First-principles data

Task: estimate the PBEsol result for MgBeSe₂ in Cm.
Answer: unit cell volume (Z = 4) 337.3 Å³ and volume per atom 21.08 Å³

Q: What does PBEsol give for GeSn₂N₄ in P2₁/m?
A: The unit cell volume is 212.3 Å³ and the number of formula units Z is 2.

Task: estimate the MACE-MPA-0+D3(BJ) (machine-learned potential) result for Cd2HgZn3S6 in P3m1.
Answer: unit cell volume 268.6 Å³, number of atoms in the cell 12 and volume per atom 22.38 Å³

Task: estimate the SG4 result for TiVMoCu in F-43m.
Answer: unit cell volume (Z = 4) 222.9 Å³ and volume per atom 13.93 Å³

Task: estimate the SCAN result for Pb3Sn2SeTe4 in R-3m.
Answer: unit cell volume (hexagonal axes) 968.3 Å³ and number of atoms in the cell 30

Task: estimate the r2SCAN result for NbSiC₂ in P6₃mc.
Answer: unit cell volume (8 atoms) 98.63 Å³ and volume per atom 12.33 Å³

Q: What does r2SCAN+rVV10 give for RbKPdTe₂ in Pmmn?
A: The unit cell volume (Z = 2) is 332.2 Å³.

Task: estimate the r2SCAN+D4 result for CsAgO in I4/mmm.
Answer: unit cell volume 642.0 Å³ and number of atoms in the cell 24